Calculated properties

[PET-OMat-S (machine-learned potential)] CuRuCoNi (F-43m): unit cell volume (Z = 4) = 192.7 Å³